DFT results

Ca$_6$Ge$_2$O (P2$_1$/c) / r2SCAN shifted to the HSE06 gap / computed onset above band gap 0.42 eV / onset of direct absorption at 10 per μm 1.40 eV / direct absorption at 589 nm 31 per μm / efficiency of an ideal solar cell 0.5 μm thick by direct absorption 19.1 %
CaI$_2$(0001)/Si(110), fit 2 / r2SCAN+rVV10 with HSE06 band edges / valence offset (film less substrate) -1.49 eV / conduction offset (film less substrate) 1.67 eV